We ran r²SCAN on Sn₃Y₄ (space group I-43d, cubic) and found that its mean Bader charge (Y) is 1.57 e and its mean Bader charge (Sn) is -2.09 e.